First-principles data

## Co2Ni3Pd3 [P2/m]
MACE-MPA-0 (machine-learned potential) results
polycrystalline transverse sound velocity: 2.817 km s⁻¹
elastic Debye temperature θ_D: 401.2 K

## CoCrMn2Ta2 [C2/m]
HSE06 results
polycrystalline transverse sound velocity: 2.799 km s⁻¹
elastic Debye temperature θ_D: 399.7 K

## Sn2Ge4TeS5 [Pm]
MACE-MPA-0 (machine-learned potential) results
remark: doubtful: it relaxed to a cell whose proportions differ from the given one's by over 8%
polycrystalline transverse sound velocity: 1.453 km s⁻¹
elastic Debye temperature θ_D: 162.4 K

## Cu2TaTi [P2/m]
PBEsol results
polycrystalline transverse sound velocity: 2.034 km s⁻¹
elastic Debye temperature θ_D: 280.5 K

## AsMg2N3 [Cmc21]
LDA results
polycrystalline transverse sound velocity: 4.335 km s⁻¹
elastic Debye temperature θ_D: 632.9 K

## HgNi2Pt8Zn [I4/mmm]
SevenNet-0 (machine-learned potential) results
polycrystalline transverse sound velocity: 1.398 km s⁻¹
elastic Debye temperature θ_D: 189.8 K

## LuSe4Ta [P2/c]
PBEsol results
polycrystalline transverse sound velocity: 1.528 km s⁻¹
elastic Debye temperature θ_D: 179.0 K

## Cu2In2MgS5 [Cc]
PET-OMat-S (machine-learned potential) results
polycrystalline transverse sound velocity: 2.405 km s⁻¹
elastic Debye temperature θ_D: 286.6 K

## V2MoN3 [R32]
PET-OMAD-S (machine-learned potential) results
polycrystalline transverse sound velocity: 5.481 km s⁻¹
elastic Debye temperature θ_D: 872.1 K

## AlFe3Ge [R-3m]
PBEsol results
polycrystalline transverse sound velocity: 3.284 km s⁻¹
elastic Debye temperature θ_D: 466.8 K